Simulation summary

| Crystal | Symmetry | Case | Functional | Remark | Result |
|---|---|---|---|---|---|
| HfO2 | P21/c | S migration by the vacancy mechanism, monoclinic, on O's site, paired with a vacancy of O, charge 0 | hybrid DFT (HSE06) | - | migration barrier (within the (1 0 0) plane) 3.11 eV |
| SnO2 | - | O migration by the vacancy mechanism, rutile, charge +2 | RPA+ on r²SCAN's orbitals | not checked against measurements | migration barrier (one hop, over the second shortest distance, 2.92 Å) 1.38 eV |
| ZnWN2 | P63mc | Zn migration by the interstitial mechanism, path: the easiest | r²SCAN on a learned potential's paths | - | migration barrier 0.51 eV |
| HfSiO4 | I41/amd | Cl migration by the interstitial mechanism, zircon-type, charge +1 | hybrid DFT (HSE06) | The lowest form's or the saddle's largest moves, in the smaller cell and then in HSE06, add up to over 0.8 Å, so HSE06's value is less sure | migration barrier (along [0 0 1]) 0.26 eV |
| bulk 2H-MoS₂ | - | interstitial Co diffusion, net charge 0, unpaired electrons: 1 | DFT (r2SCAN) | - | migration barrier (within the (0 0 1) plane) 0.95 eV |
| MgFe₂PdO₆ | R3 | interstitial Mg diffusion, ion charge: 2, path: the easiest | r²SCAN+U on a learned potential's paths | - | migration barrier 2.27 eV |
| 4H-SiC | - | interstitial P diffusion, singly negative | DFT (r2SCAN) | this method missed its lab check | migration barrier (within the (0 0 1) plane) 1.35 eV |
| GaAs | - | interstitial Zn diffusion, net charge 0 | RPA+ on HSE06's orbitals | The program warned of gap_may_close | migration barrier (in all three dimensions) 1.27 eV |
| Ca2V2O7 | P-1 | Ca migration by the vacancy mechanism, charge: 2, path: the easiest | HSE06 on a learned potential's paths | - | migration barrier 1.24 eV |
| rhombohedral LiTaO₃ | - | interstitial Co diffusion, triply positive | DFT (r2SCAN) | At the highest saddle the closed shell isn't the lowest electronic state; If the spin changes on the way, to 2 unpaired electrons, the barrier in r2SCAN could be as low as 1.93 eV; If the spin changes on the way, to 2 unpaired electrons, the barrier in HSE06 could be as low as 1.76 eV; If the spin changes on the way, to 4 unpaired electrons, the barrier in r2SCAN in the smaller cell could be as low as 2.35 eV | migration barrier (in all three dimensions) 3.04 eV |
| MgO | - | interstitial As diffusion, triply positive | CCSD(T) embedded in RPA+ | this method missed its lab check | migration barrier (in all three dimensions) 2.02 eV |
| GaP | - | interstitial Zn diffusion, net charge 0 | DFT (r2SCAN) | - | migration barrier (in all three dimensions) 1.10 eV |
| MgGa₂SnN₄ | I-42m | N vacancy (V_N) diffusion, ion charge: -3, path: the easiest | HSE06 on a learned potential's paths | - | migration barrier 1.29 eV |
| anatase TiO₂ | - | interstitial W diffusion, net charge +6 | DFT (r2SCAN) | In r2SCAN a form with the displaced host atom further from the guest, or the host further rearranged, lies up to 0.5 eV below the lowest compact form | migration barrier (in all three dimensions) 2.61 eV |
| zinc-blende BAs | - | interstitial Si diffusion, doubly positive | RPA+ on HSE06's orbitals | In r2SCAN a form with the displaced host atom further from the guest, or the host further rearranged, lies up to 0.8 eV below the lowest compact form; this method missed its lab check | migration barrier (in all three dimensions) 1.50 eV |
| AlAs | - | interstitial Sn diffusion, net charge 0 | hybrid DFT (HSE06) | - | migration barrier (in all three dimensions) 0.86 eV |